Calculated properties

NH4MnBr3 [P63] by r2SCAN+U+rVV10 → volume 17.2 Å³ per atom
RuGa2 [Fddd], under 3 GPa pressure by revPBE0 → volume 13.9 Å³ per atom
Cu2HgSnSeTe3 [Cm] by DFT-HSE06 → volume 29.0 Å³ per atom
Ca2MgN2 [C2/m] by DFT-PBEsol → volume 17.0 Å³ per atom